Calculated properties

compound  symmetry  theory  remark  highest zone-center phonon [cm-1]
glaserite K3Na(SO4)2  -  r2SCAN  without LO-TO splitting  1208
Cu3POSe3  Cm, monoclinic  r2SCAN  without LO-TO splitting  998